First-principles data

Crystal; Space group; Functional; Result
U3Si; I4/mcm; MS2; "volume of the conventional unit cell 290.1 Å³; number of formula units Z 4"
Ag2S; Cmcm; r2SCAN; "unit cell volume 245.2 Å³; number of atoms in the cell 12; volume per atom 20.44 Å³"